{"formula": "VCoAl5", "sg": "P4/mmm", "xc": "r2SCAN", "bulk modulus [GPa]": 117}